First-principles data

[WC] orthorhombic Cu2HgSnS2Te2 (Fmm2): electronic density of states near the Fermi level (within about 0.2 eV) = 0.121 states/eV per atom